DFT results

formula, space group, case, theory, average volume per atom [A^3/atom]
D022 VAl3, I4/mmm, no spin, DFT-r2SCAN, 14.4